Within PET-OMat-S (machine-learned potential), cobalt zinc oxide (CoZnO2) (P3m1) is found to have a volume of the unit cell (Z = 3) of 148.3 Å³.

Within OFR2, LaGa2 (P6/mmm) is found to have a unit cell volume (Z = 1) of 69.59 Å³.

tin tungsten oxide (SnWO5) (P1) was studied in r2SCAN+rVV10, where its cell volume V equals 334.0 Å³ and its number of atoms in the cell equals 28.

titanium hydride (Ti4H5) (P-42m) was studied in DFT (PBE), where its volume of the unit cell equals 81.70 Å³, its number of atoms in the cell equals 9 and its volume per atom equals 9.077 Å³.

BaPb2V6O18 (C2) was studied in r2SCAN meta-GGA, where its unit cell volume equals 815.9 Å³ and its number of atoms in the cell equals 54.

Within DFT (PBE), lanthanum nickel aluminum oxide (La2NiAlO6) (R-3) is found to have a volume of the conventional unit cell (hexagonal axes) of 342.0 Å³ and a number of formula units Z of 3.

Within DFT (PBEsol), the Mn-Zn compound MnZn3 (Cmmm) (remark: not the ground state) is found to have a unit cell volume of 106.7 Å³ and a number of atoms in the cell of 8.

Within r2SCAN+rVV10, cadmium arsenide (Cd3As2) (Cmcm) is found to have a volume of the conventional unit cell (20 atoms) of 500.2 Å³.

WMo3Se8 (P-6m2) was studied in r2SCAN+D3(BJ), where its unit cell volume (12 atoms) equals 245.7 Å³.

InB3AsPSb2 (I212121) was studied in DFT (PBEsol), where its conventional cell volume equals 588.5 Å³, its number of atoms in the cell equals 32 and its volume per atom equals 18.39 Å³.

Within DFT (PBEsol), manganese gallium tin silicide (Mn6GaSn2Si3) (Cmmm) is found to have a unit cell volume of 309.2 Å³ and a number of atoms in the cell of 24.

Within r2SCAN meta-GGA, Ca2Pt3Al9 (Cmcm) is found to have a volume of the conventional unit cell of 948.1 Å³ and a number of atoms in the cell of 56.

Within r2SCAN meta-GGA, yttrium scandium sulfide (Y3ScS2) (P4mm) is found to have a unit cell volume of 146.2 Å³, a number of formula units Z of 1 and a volume per atom of 24.36 Å³.

Within MACE-MPA-0 (machine-learned potential), Sn3Hg3S2Te4 (Pm) is found to have a unit-cell volume of 364.0 Å³ and a number of formula units Z of 1.

Within r2SCAN meta-GGA, the Zr-V-Ga compound ZrV2Ga4 (I4/mmm) is found to have a cell volume (Z = 2) of 213.5 Å³.

Within HSE06 hybrid DFT, U2SbN2 (P-3m1) is found to have a unit-cell volume of 94.77 Å³, a number of formula units Z of 1 and a volume per atom of 18.95 Å³.